{"formula": "NaTlO", "sg": "R3m", "xc": "r²SCAN+rVV10", "cell volume V (hexagonal axes, Z = 3) [Å³]": 165.2, "volume per atom [Å³]": 18.35}
{"formula": "Sn2GeSi5", "sg": "Imm2, orthorhombic", "xc": "r²SCAN+SOC", "cell volume V [Å³]": 764.2, "number of formula units Z": 4, "volume per atom [Å³]": 23.88}